First-principles data

rhombohedral InGa3VSb5 [#160] was studied in HISS, where its net magnetic moment μ equals 0.20 Bohr magnetons per atom.

monoclinic Ag2VO3F [#14] was studied in r2SCAN, where its per-atom electron population of the occupied Ag(4d) states equals 9.9, its DOS-weighted average of E − E_VBM over occupied Ag 4d states equals -1.70 eV, its per-atom electron population of the occupied V(3d) states equals 2.9, its DOS-weighted average of E − E_VBM over occupied V 3d states equals -4.24 eV, its per-atom electron population of the occupied O(2p) states equals 4.8 and its DOS-weighted average of E − E_VBM over occupied O 2p states equals -3.62 eV.

tetragonal LiHgPS4 [#82] (for T = 300 K) was studied in r2SCAN, where its phonon frequency below which 50% of the heat is carried for a grain size of 100 nm equals 25 cm⁻¹ and its phonon frequency below which 90% of the heat is carried for a grain size of 100 nm equals 140 cm⁻¹.

The (100) surface of InSn3 [I4/mmm] (7.0 Å film) was studied in HSE06, where its calculated VBM–CBM gap equals 0.00 eV.

HfTi3C3Si [R3m] was studied in PBEsol, where its mean atomic volume equals 12.0 Å^3/atom.

tetragonal Mg6Rh2Cu [#136] was studied in r2SCAN, where its distance between the nearest magnesium and copper atoms equals 2.62 angstrom and its distance between the nearest magnesium and rhodium atoms equals 2.75 angstrom.

Within r2SCAN+U+rVV10, monoclinic CuMnCl4 [#10] is found to have a μ_Cu of -0.56 μB and a μ_Mn of 4.40 μB.

tetragonal Be2SnPbSb4 [#82] was studied in PBEsol, where its aggregate compressional wave velocity VP equals 3.718 km s⁻¹, its transverse sound velocity vt of the polycrystalline aggregate equals 2.084 km s⁻¹ and its Debye temperature from elastic constants equals 227.2 K.

trigonal Sc2PtAuGe2 [#156] was studied in r2SCAN, where its a-axis resistivity at 300 K equals 23 μΩ·cm and its resistivity parallel to c at 300 K equals 32 μΩ·cm.

The (10-11) surface plane of rhombohedral CaNi12B6 [#166] (terminated by Ca over 2 Ni and, on the other side, terminated by 2 Ni over Ni) was studied in r2SCAN, where its average surface energy equals 2.18 J m-2 and its mean tensile surface stress τ (in-plane average) equals 2.0 N/m.

Within BEEF-vdW, B11 TiAg [P4/nmm] is found to have a lowest ω_opt(Γ) (< 0 if imaginary) of 86.85 cm⁻¹.

Within r2SCAN+rVV10, Pnma SrCaSi(001) on Pm-3m TlCl(110) is found to have a W_sep of 1.15 J m-2, a shortest film–substrate distance of 2.67 angstrom and an interfacial dipole of -0.95 eV.

Within r2SCAN with HSE06 band edges, Mg incorporated on the La sublattice in cubic BaLa2O4 [#227] (under the most favorable growth conditions for the defect) is found to have a midgap formation energy of 1.40 eV.

rhombohedral Ti24W32C39 [#160] was studied in r2SCAN, where its density equals 11.61 g/cm³, its E_hull (compound itself excluded from the hull) equals 18 meV/atom, its atomization energy per atom equals 7.55 eV per atom and its D(EF) equals 0.31 per eV per atom.

Within Meep, on r2SCAN+rVV10, Cs2Ag2F5 [P4/mmm] is found to have a WGP extinction ratio at 193 nm of 3.6 dB and a wire-grid transmittance T at λ = 193 nm of 68 %.

tetradymite-type Sb2SeTe2 (under 4 GPa) was studied in r2SCAN+D3(BJ), where its lowest ω_opt(Γ) (< 0 if imaginary) equals 53.42 cm⁻¹.

amorphous Si0.91Ca0.09O1.586N0.216 was studied in r2SCAN+rVV10 (remark: a learned potential made the glass; the cells have voids; this method failed its lab check; its conductivities tend to be low), where its thermal conductivity at 600 K from Allen-Feldman theory equals 1.11 W m⁻¹ K⁻¹.

Within PBEsol, tetragonal Al2GeSe [#122] (under biaxial strain of +2% in the (001) plane) is found to have an E_strain of 5.039 meV/atom and an average in-plane stress (σxx + σyy)/2 (tensile > 0) of 1.668 GPa.

Within HSE06, the (110) surface plane of tetragonal MgSc2Hf [#123] (film 4.5 angstroms in thickness) is found to have a work function Φ of 3.33 eV.

Pb2HgF6 [Immm] was studied in r2SCAN, where its average volume of lead atoms by Bader partitioning equals 20.7 Å3, its average volume of mercury atoms by Bader partitioning equals 17.9 Å3 and its average volume of fluorine atoms by Bader partitioning equals 14.2 Å3.

Within r2SCAN+SOC, hexagonal WZrGe2 [#187] (remark: doubtful) is found to have a N(E) within ~0.2 eV of EF of 0.510 states/eV per atom.

triclinic C8H8AgF3N4O3S [#2] was studied in r2SCAN+rVV10, where its bulk modulus B equals 17 GPa.

Within LDA, orthorhombic B6NP5 [#25] (under biaxial strain of -3% in the (001) plane) is found to have a me* of 0.37 mₑ.

Within r2SCAN, orthorhombic Y2Cu2O5 [#33] is found to have a net magnetic moment μ of 0.00 Bohr magnetons per atom.